DFT results

Ba5 Bi2 O11 in Amm2, No. 38
functional: r2SCAN meta-GGA
net moment: 0.00 μB/atom